First-principles data

Compound	Symmetry	Functional	Remark	Result
GeSiN2	R3m	LDA	-	unit cell volume (hexagonal axes) 154.8 Å³; number of formula units Z 3; volume per atom 12.90 Å³
FeCoGa2	I4/mmm	r2SCAN	-	unit cell volume 97.36 Å³; number of atoms in the cell 8
LaZn5P	P4/mmm	r2SCAN	-	unit cell volume (7 atoms) 140.1 Å³; volume per atom 20.02 Å³
Ba2Ti6O11N2	Cm	r2SCANh	-	unit cell volume (42 atoms) 535.9 Å³
WC-type NbN	-	RPBE	-	unit cell volume (Z = 1) 22.24 Å³
cubic Laves phase LaRu2	-	PBEsol	-	unit cell volume (24 atoms) 439.2 Å³
SnGe2Te2Se	Cmc21	r2SCAN+rVV10	-	unit cell volume 805.9 Å³; number of atoms in the cell 24
CaScPd2	Fm-3m	r2SCAN+rVV10	-	unit cell volume (Z = 4) 305.3 Å³
Cu7Co	Pmmm	EAM (force field)	-	unit cell volume 93.88 Å³; number of atoms in the cell 8
IrSb3	Im-3	rev-vdW-DF2	-	unit cell volume 819.8 Å³; number of formula units Z 8
AgGaO2	Pna21	SevenNet-0 (machine-learned potential)	-	unit cell volume (16 atoms) 227.1 Å³
CoFe2O4	Imma	revPBE+D3	D3 may have made this false	unit cell volume (Z = 4) 287.3 Å³
CuGaSiTe4	I-4	r2SCAN	-	unit cell volume 413.8 Å³; number of formula units Z 2; volume per atom 29.56 Å³
K2Hg2AsSb	P-6m2	PBE	-	unit cell volume 206.9 Å³; number of atoms in the cell 6; volume per atom 34.48 Å³
CaPbS2	P4/mmm	MACE-MPA-0 (machine-learned potential)	-	unit cell volume (Z = 1) 102.0 Å³
PdCuSnBi	P3m1	MACE-MPA-0 (machine-learned potential)	-	unit cell volume (4 atoms) 85.12 Å³; volume per atom 21.28 Å³
Fe2PdSb6	P21	r2SCAN+rVV10	-	unit cell volume (Z = 2) 382.0 Å³
Ti3Mg2	R-3m	r2SCAN	-	unit cell volume (hexagonal axes, Z = 3) 283.1 Å³; volume per atom 18.87 Å³
MgZnS2	P-4m2	WC	-	unit cell volume 83.39 Å³; number of atoms in the cell 4
CuBe4AlO6	P63/mmc	PBEsol	-	unit cell volume (24 atoms) 187.2 Å³; volume per atom 7.800 Å³
Ni2RhPt2	P4/m	r2SCAN	-	unit cell volume (10 atoms) 133.5 Å³; volume per atom 13.35 Å³
CsSrAcBr6	P-31c	r2SCAN+rVV10	-	unit cell volume 797.0 Å³; number of atoms in the cell 18; volume per atom 44.28 Å³
1T-PdTe2	-	vdW-DF-cx	-	unit cell volume (Z = 1) 72.42 Å³
NbMoRuIr5	Pmm2	r2SCAN	-	unit cell volume 116.9 Å³; number of formula units Z 1; volume per atom 14.61 Å³
HfPdGa	P-6m2	HSE06	-	unit cell volume (Z = 1) 51.35 Å³
BaPbO2	R-3m	r2SCAN+rVV10	-	unit cell volume (hexagonal axes, Z = 3) 283.9 Å³
MgCdCuO3	P3m1	MACE-MPA-0 (machine-learned potential)	-	unit cell volume 161.7 Å³; number of atoms in the cell 12
GdO(OH)	P63mc	r2SCAN+rVV10	-	unit cell volume 88.08 Å³; number of formula units Z 2
BeZn3Se4	P3m1	PBEsol+D3(BJ)	-	unit cell volume 163.1 Å³; number of formula units Z 1
hexagonal Na3P	-	SCAN	-	unit cell volume 183.5 Å³; number of formula units Z 2
Li2AlH5	P4/mmm	r2SCANh	-	unit cell volume 79.58 Å³; number of formula units Z 1
WNiSi	Cmcm	r2SCAN	-	unit cell volume 290.9 Å³; number of atoms in the cell 24